Computed values

Formula & Functional & Specific heat capacity at room temperature [kJ/(kg K)] \\
\hline
LN-type zinc tin trioxide & DFT-r2SCAN & 0.424 \\